Task: estimate the r2SCAN result for Pt<sub>9</sub>AgIn<sub>2</sub> (P4/mmm).
Answer: plasma energy 4.63 eV, rms Fermi velocity ⟨v_F²⟩^(1/2) 3.58 ×10⁵ m/s, product of resistivity and mean free path 9.13 ×10⁻¹⁶ Ω m², ħω_p,min 4.25 eV, largest principal plasma frequency 4.82 eV and ρ × λ (best axis) 8.58 ×10⁻¹⁶ Ω m²

Task: estimate the r2SCAN result for Ca<sub>2</sub>Ni<sub>3</sub>AlP<sub>4</sub> (P-4m2).
Answer: plasma energy 3.10 eV, rms Fermi velocity ⟨v_F²⟩^(1/2) 4.52 ×10⁵ m/s, product of resistivity and mean free path 25.5 ×10⁻¹⁶ Ω m², ħω_p,min 1.92 eV, largest principal plasma frequency 3.55 eV and ρ × λ (best axis) 20.5 ×10⁻¹⁶ Ω m²

Q: What does r2SCAN give for Ga6Al (P4/mmm)?
A: The plasma energy is 9.16 eV, the rms Fermi velocity ⟨v_F²⟩^(1/2) is 12.8 ×10⁵ m/s, the product of resistivity and mean free path is 7.84 ×10⁻¹⁶ Ω m², the ħω_p,min is 8.48 eV, the largest principal plasma frequency is 9.48 eV and the ρ × λ (best axis) is 7.27 ×10⁻¹⁶ Ω m².

Q: What does r2SCAN give for TaCr<sub>3</sub>Al<sub>2</sub>C<sub>2</sub> (P3m1)?
A: The plasma energy is 2.26 eV, the rms Fermi velocity ⟨v_F²⟩^(1/2) is 2.14 ×10⁵ m/s, the product of resistivity and mean free path is 23.3 ×10⁻¹⁶ Ω m², the ħω_p,min is 0.74 eV, the largest principal plasma frequency is 2.72 eV and the ρ × λ (best axis) is 16.5 ×10⁻¹⁶ Ω m².

Q: What does r2SCAN give for NbVCAs (P-3m1)?
A: The plasma energy is 4.33 eV, the rms Fermi velocity ⟨v_F²⟩^(1/2) is 4.57 ×10⁵ m/s, the product of resistivity and mean free path is 12.4 ×10⁻¹⁶ Ω m², the ħω_p,min is 4.12 eV, the largest principal plasma frequency is 4.74 eV and the ρ × λ (best axis) is 10.6 ×10⁻¹⁶ Ω m².

Q: What does r2SCAN give for Rh<sub>5</sub>Zn<sub>2</sub>SiB<sub>2</sub> (P4/mbm)?
A: The plasma energy is 2.88 eV, the rms Fermi velocity ⟨v_F²⟩^(1/2) is 4.34 ×10⁵ m/s, the product of resistivity and mean free path is 29.7 ×10⁻¹⁶ Ω m², the ħω_p,min is 2.45 eV, the largest principal plasma frequency is 3.60 eV and the ρ × λ (best axis) is 20.8 ×10⁻¹⁶ Ω m².

Q: What does r2SCAN give for Hf<sub>8</sub>AgZn<sub>3</sub> (P4/mmm)?
A: The plasma energy is 3.43 eV, the rms Fermi velocity ⟨v_F²⟩^(1/2) is 3.90 ×10⁵ m/s, the product of resistivity and mean free path is 17.5 ×10⁻¹⁶ Ω m², the ħω_p,min is 1.87 eV, the largest principal plasma frequency is 3.98 eV and the ρ × λ (best axis) is 13.1 ×10⁻¹⁶ Ω m².

Q: What does r2SCAN give for RhPdZnGa (F-43m)?
A: The plasma energy is 5.91 eV, the rms Fermi velocity ⟨v_F²⟩^(1/2) is 6.08 ×10⁵ m/s and the product of resistivity and mean free path is 11.2 ×10⁻¹⁶ Ω m².

Task: estimate the r2SCAN result for ScHfPtZn (F-43m).
Answer: plasma energy 4.81 eV, rms Fermi velocity ⟨v_F²⟩^(1/2) 4.37 ×10⁵ m/s and product of resistivity and mean free path 9.89 ×10⁻¹⁶ Ω m²

Q: What does r2SCAN give for CaY<sub>3</sub>Cu<sub>4</sub> (R-3m)?
A: The plasma energy is 4.74 eV, the rms Fermi velocity ⟨v_F²⟩^(1/2) is 5.50 ×10⁵ m/s, the product of resistivity and mean free path is 12.5 ×10⁻¹⁶ Ω m², the ħω_p,min is 4.49 eV, the largest principal plasma frequency is 4.86 eV and the ρ × λ (best axis) is 11.9 ×10⁻¹⁶ Ω m².

Task: estimate the r2SCAN result for Sc<sub>2</sub>Zr<sub>3</sub> (R-3m).
Answer: plasma energy 3.41 eV, rms Fermi velocity ⟨v_F²⟩^(1/2) 2.79 ×10⁵ m/s, product of resistivity and mean free path 12.3 ×10⁻¹⁶ Ω m², ħω_p,min 2.71 eV, largest principal plasma frequency 3.72 eV and ρ × λ (best axis) 10.5 ×10⁻¹⁶ Ω m²

Q: What does r2SCAN give for Y2Au6Si3 (P-62m)?
A: The plasma energy is 3.88 eV, the rms Fermi velocity ⟨v_F²⟩^(1/2) is 5.66 ×10⁵ m/s, the product of resistivity and mean free path is 19.5 ×10⁻¹⁶ Ω m², the ħω_p,min is 2.81 eV, the largest principal plasma frequency is 5.42 eV and the ρ × λ (best axis) is 10.7 ×10⁻¹⁶ Ω m².

Task: estimate the r2SCAN result for Nb<sub>2</sub>IrAu (P4/mmm).
Answer: plasma energy 6.12 eV, rms Fermi velocity ⟨v_F²⟩^(1/2) 6.02 ×10⁵ m/s, product of resistivity and mean free path 8.27 ×10⁻¹⁶ Ω m², ħω_p,min 4.29 eV, largest principal plasma frequency 6.85 eV and ρ × λ (best axis) 6.61 ×10⁻¹⁶ Ω m²

Task: estimate the r2SCAN result for BaNi<sub>9</sub>P<sub>5</sub> (P6<sub>3</sub>/mmc).
Answer: plasma energy 2.39 eV, rms Fermi velocity ⟨v_F²⟩^(1/2) 2.29 ×10⁵ m/s, product of resistivity and mean free path 20.9 ×10⁻¹⁶ Ω m², ħω_p,min 1.66 eV, largest principal plasma frequency 2.68 eV and ρ × λ (best axis) 17.4 ×10⁻¹⁶ Ω m²

Q: What does r2SCAN give for Y<sub>2</sub>AuO<sub>4</sub> (I4/mmm)?
A: The plasma energy is 4.17 eV, the rms Fermi velocity ⟨v_F²⟩^(1/2) is 12.6 ×10⁵ m/s, the product of resistivity and mean free path is 35.5 ×10⁻¹⁶ Ω m², the ħω_p,min is 0.02 eV, the largest principal plasma frequency is 5.11 eV and the ρ × λ (best axis) is 23.6 ×10⁻¹⁶ Ω m².

Q: What does r2SCAN give for Sc<sub>2</sub>HfRu<sub>3</sub> (P-3m1)?
A: The plasma energy is 5.87 eV, the rms Fermi velocity ⟨v_F²⟩^(1/2) is 6.37 ×10⁵ m/s, the product of resistivity and mean free path is 9.79 ×10⁻¹⁶ Ω m², the ħω_p,min is 5.77 eV, the largest principal plasma frequency is 6.08 eV and the ρ × λ (best axis) is 9.60 ×10⁻¹⁶ Ω m².